{"compound": "BaFeAl4", "space_group": "Pmma", "method": "r2SCAN meta-GGA", "average volume per atom [A^3/atom]": 21.1}
{"compound": "La7Zn3N2", "space_group": "Cmmm", "method": "r2SCAN meta-GGA", "shortest La–N bond length [Å]": 2.46, "shortest La–Zn bond length [Å]": 3.37}
{"compound": "ZnSnWInOx glass (Zn:Sn:W:In = 74:14:7:5)", "method": "r²SCAN with HSE06's shift", "remark": "a learned potential made the glass", "refractive index n at λ = 633 nm": 2.076}
{"compound": "BaMg5Si3", "space_group": "Cmcm", "method": "r²SCAN + spin-orbit coupling", "remark": "The undoped crystal's own electrons and holes change the coefficient by 10 μV/K or more up to 10¹⁹ per cm³ at 300 K, up to 10²⁰ at 600 K and up to 10²⁰ at 900 K, and the second set's often at heavier doping and lower temperature too. Those values, of which some even have their sign reversed, hang on the overlap, and on giving electrons and holes the same relaxation time. r2SCAN can close a real gap. HSE06 gives these bands a gap of 0.07 eV", "σ/τ (undoped, 300 K) [×10¹⁸ per Ω m s]": 3.0, "σ/τ (undoped, 600 K) [×10¹⁸ per Ω m s]": 7.8, "σ/τ (undoped, 900 K) [×10¹⁸ per Ω m s]": 14}
{"compound": "BaMgGe", "space_group": "P213", "method": "r2SCAN meta-GGA", "electron band mass [mₑ]": 0.71}
{"compound": "fluorite-type purple plague", "system": "point defect Sb(Al), 1/16 substitution", "method": "DFT (PBEsol)", "energy of substitution [eV]": 1.12}
{"compound": "HfZr2", "space_group": "P6/mmm", "system": "-0.5% biaxial strain in the (0001) plane", "method": "rev-vdW-DF2", "remark": "without LO-TO splitting", "highest Γ-point phonon frequency [cm-1]": 170}
{"compound": "RbKReBr6", "space_group": "P-31c", "method": "r²SCAN+rVV10", "E_above_hull [meV per atom]": 98, "E_coh [eV per atom]": 3.17, "density [g/cc]": 4.14, "formation energy E_f calculated with spin–orbit coupling (SOC) [eV per atom]": -1.092}
{"compound": "RbEuBeF6", "space_group": "P21/m", "method": "r2SCAN meta-GGA", "largest sphere-integrated spin magnetic moment [Bohr magnetons]": 5.90}
{"compound": "Hf2ZnAl3", "space_group": "R-3m", "method": "r2SCAN meta-GGA", "bulk resistivity times mean free path along the axis where the product is largest [×10⁻¹⁶ Ω m²]": 24.0}
{"compound": "SrHfN2", "space_group": "I-42d", "method": "r²SCAN shifted to the HSE06 gap", "long-wavelength index of refraction": 2.32, "electronic dielectric constant": 5.37, "n at 589 nm": 2.42, "long-wavelength Δn": 0.040, "birefringence (λ = 589 nm)": 0.035, "Abbe number": 17}
{"compound": "La2Au3GaAl4", "space_group": "P-4m2", "method": "PBEsol + spin-orbit coupling", "Drude plasma frequency [eV]": 4.4, "v_F,rms [×10⁶ m/s]": 0.61, "density of states at the Fermi level for both spins [per eV per atom]": 0.40, "Eliashberg coupling constant λ": 0.38, "transport e-ph coupling strength (λ_tr)": 0.39, "λ_tr-weighted median phonon energy [meV]": 11}